At the DFT-r2SCAN level, Fr2ZnPb (Cmcm) shows a calculated Eg^dir of 0.22 eV, a calculated band gap with SOC of 0.26 eV and a calculated Eg^dir (with SOC) of 0.37 eV.

At the r²SCAN+rVV10 level, LaInS2 (P6_3/mmc) shows a ΔE_hull of 150 meV atom⁻¹, a cohesive energy of 4.87 eV per atom and a calculated density of 4.62 g/cc.